Simulation summary

hexagonal ZnAuLa2Si2 in No. 187 by SevenNet-0 (machine-learned potential) => lowest zone-center optical phonon frequency (negative if imaginary) 57.07 cm^-1
film of rubidium auride oxide (110) on silicon (110) by r²SCAN+rVV10 => W_sep 0.597 J/m^2, shortest nearest-neighbour distance across the interface 3.57 Å
magnesium sulfide/Zn0.6875Mg0.3125Se on a (001) GaAs substrate by HSE06 + SOC => conduction band offset (Zn0.6875Mg0.3125Se relative to MgS) -0.508 eV, valence band offset (MgS relative to Zn0.6875Mg0.3125Se) -1.435 eV, computed band gap E_g of MgS 4.534 eV, computed band gap E_g of Zn0.6875Mg0.3125Se 2.591 eV
palladium (001)/tungsten trioxide (010) interface by r²SCAN+rVV10 => metal–substrate distance 1.61 Å
cubic IrMnCrSi in No. 216 by r²SCAN (remark: metallic, and in good metals electrons carry most of the heat) => B/G 2.06, P-wave velocity V_P 5.58 km/s, shear sound velocity 3.03 km/s, average sound speed v_avg 3.38 km/s, T_Debye 430 K, minimum lattice contribution to the thermal conductivity 1.2 W/mK
monoclinic ZnCu3Pd2 in No. 12 by r²SCAN => bare intraband plasma frequency ħω_p 6.03 eV, smallest eigenvalue of the unscreened plasma frequency tensor 5.35 eV, plasmonic quality factor −ε_1/ε_2 at 633 nm 0.73, solar absorptance α_s (opaque) 29 %, luminous transmittance of a 10 nm thick film 32 %, hyperbolic bandwidth 0.00 eV
tetragonal Ru2CaSi2 in No. 139 by r²SCAN (remark: metallic, and in good metals electrons carry most of the heat) => B/G 1.69, P-wave velocity V_P 6.18 km/s, shear sound velocity 3.55 km/s, average sound speed v_avg 3.94 km/s, T_Debye 458 K, minimum lattice contribution to the thermal conductivity 1.1 W/mK
monoclinic Al2Sr3As3P in No. 5 by HSE06 => lowest zone-center optical phonon frequency (negative if imaginary) 58.08 cm^-1
Lu2Co2O7 in I41/a by r²SCAN+U => E_hull 39 meV/atom, density 8.39 g/cc
tetragonal Al2CS in No. 115 by r²SCAN => number of electrons in occupied 3p states per Al atom 1.5, number of electrons in occupied 2p states per C atom 3.9, VBM-referenced center of mass of the occupied C 2p partial DOS -1.74 eV, number of electrons in occupied 3p states per S atom 4.7, VBM-referenced center of mass of the occupied S 3p partial DOS -3.74 eV
monoclinic In2Se5 in No. 9 by r²SCAN+rVV10 => monolayer thickness excluding van der Waals radii 3.67 Å, interlayer d-spacing of the bulk 6.11 Å, minimum interlayer atom–atom distance 3.42 Å
P4/mmm FePt(101) on P21/c La2SiO5(010) by r²SCAN+rVV10 => shortest nearest-neighbour distance across the interface 1.94 Å, potential step due to the interface dipole 1.52 eV
monoclinic strontium tantalum oxynitride in No. 9 by r²SCAN => elastic constant C11 333 GPa, elastic constant C12 93.4 GPa, elastic constant C13 90.7 GPa, elastic constant C22 321 GPa, elastic constant C23 72.7 GPa, elastic constant C33 275 GPa
monoclinic SnIn4S7 in No. 7 by r²SCAN+rVV10 => elastic constant C44 11.3 GPa, elastic constant C55 8.8 GPa, elastic constant C66 8.0 GPa, elastic constant C15 -1.6 GPa, elastic constant C25 -0.4 GPa, elastic constant C35 -2.9 GPa
tetragonal Zn8Co4Zr in No. 139 by r²SCAN + SOC => spin-only magnetisation 0.40 T
cubic GaRuNiTi in No. 216 by r²SCAN => interband imaginary permittivity ε″ at 0.5 eV 42, interband imaginary permittivity ε″ at 0.75 eV 21, interband imaginary permittivity ε″ at 1 eV 8.6, interband imaginary permittivity ε″ at 1.25 eV 18, interband imaginary permittivity ε″ at 1.5 eV 24, interband imaginary permittivity ε″ at 2 eV 20
Ag2MgGeTe4 in I-42m by r²SCAN+rVV10 => average vibrational frequency of the silver atoms 82 cm^-1, average vibrational frequency of the magnesium atoms 210 cm^-1, average vibrational frequency of the germanium atoms 175 cm^-1, average vibrational frequency of the tellurium atoms 105 cm^-1
CoGe2 in Fm-3m by BLYP (remark: doubtful: it includes the strain energy of another functional's geometry) => formation energy 0.10 eV/atom
BaAlPbH in P3m1 by r²SCAN+rVV10 => B/G 1.25, P-wave velocity V_P 3.68 km/s, shear sound velocity 2.29 km/s, average sound speed v_avg 2.52 km/s, T_Debye 258 K, minimum lattice contribution to the thermal conductivity 0.54 W/mK
monoclinic ordered Rb0.25K0.5Na0.25Br in No. 10, biaxial ε_∥ = +3%, (001) plane by rev-vdW-DF2 => computed min. direct gap 3.773 eV
monoclinic ordered Si0.5Ge0.375Sn0.125 in No. 8, biaxial ε_∥ = -2%, (001) plane by PBEsol => maximum first-shell bond length around germanium 2.588 Å, relative change in the (001) interplanar spacing 1.221 %
tetragonal C10H8CdN2O4S in No. 113, mobile electrons by HSE06 + SOC (remark: The electrons are so heavy that they may hop rather than move in bands, which the calculation assumes) => S at carrier concentration 1e+18 cm⁻³ and T = 300 K -722 μV/K, S at carrier concentration 1e+19 cm⁻³ and T = 300 K -524 μV/K, S at carrier concentration 1e+20 cm⁻³ and T = 300 K -326 μV/K, S at carrier concentration 1e+21 cm⁻³ and T = 300 K -126 μV/K
CaCdAsH in P63mc, +1% uniaxial strain along [11-20] by r²SCAN+D3(BJ) => lowest zone-center optical phonon frequency (negative if imaginary) 61.57 cm^-1, relative permittivity ε_r (electronic contribution, averaged over directions) 8.196, polarization-averaged long-wavelength refractive index 2.863
Sr3Zn2 in Immm by r²SCAN => Sr 4d partial density of states at the Fermi level per eV per Sr atom 1.01, Zn 3d partial density of states at the Fermi level per eV per Zn atom 0.005
orthorhombic barium zinc oxide in No. 63, in the SrZnO2 lattice by r²SCAN => average nearest-neighbor distance 2.096 Å, Ba-site bond length averaged over the 7 nearest neighbours 2.680 Å
cubic carbon in No. 227, V_C–Ge_C by HSE06 => magnetic moment (q = +1) 1 μB, magnetic moment (q = 0) 2 μB, magnetic moment (q = -1) 1 μB, magnetic moment (q = -2) 0 μB
monoclinic LaSrC4 in No. 12 by r²SCAN => free-carrier plasma frequency 3.59 eV, RMS Fermi velocity 6.87 ×10⁵ m/s, resistivity–mean free path product (ρλ) 27.2 ×10⁻¹⁶ Ω m², minimum plasma energy ħω_p 2.63 eV, max. plasma freq. 4.25 eV, ρλ product along the best axis 21.0 ×10⁻¹⁶ Ω m²
monoclinic RbCs2P2 in No. 15 by r²SCAN+rVV10 => V/N 37.0 Å³/atom
Ti3S2Se4 in P3m1 by r²SCAN+rVV10 (remark: without LO-TO splitting) => top zone-centre optical mode 363 cm^-1
monoclinic MoCaSiO5 in No. 15 by r²SCAN+U => Néel point 60 K, mean-field estimate of the ordering temperature 231 K, Θ_CW 212 K, magnon bandwidth W 120 meV, fastest spin-wave speed 6.3 km/s, lowest magnon velocity 1.1 km/s
monoclinic indium sesquiselenide in No. 12 by r²SCAN+rVV10 => average vibrational frequency of the indium atoms 108 cm^-1, average vibrational frequency of the selenium atoms 132 cm^-1
triclinic C6H11NSe5 in No. 1, P = 8 GPa by rVV10 => V/N 10.1 Å³/atom